{"formula": "Nb5TiCN5", "sg": "P3m1", "xc": "WC", "calculated band gap E_g [eV]": 0.0}
{"formula": "monoclinic TiHfGe2Si2", "sg": "C2", "xc": "WC", "calculated band gap E_g [eV]": 0.0}
{"formula": "cubic AlNiRuNb", "sg": "F-43m", "xc": "HSE06", "calculated band gap E_g [eV]": 0.0}
{"formula": "FrNa2AsS4", "sg": "I-42m", "xc": "HSE06", "calculated band gap E_g [eV]": 3.2}
{"formula": "triclinic Mn2Li3O5", "sg": "P-1", "xc": "HSE06", "calculated band gap E_g [eV]": 2.7}
{"formula": "trigonal Pd2AgCs3F9", "sg": "P-3m1", "xc": "HSE06", "calculated band gap E_g [eV]": 0.0}
{"formula": "Ba2STe", "sg": "P4/mmm", "xc": "HSE06", "calculated band gap E_g [eV]": 2.6}
{"formula": "cubic AgCuZrMg", "sg": "F-43m", "xc": "LDA", "calculated band gap E_g [eV]": 0.0}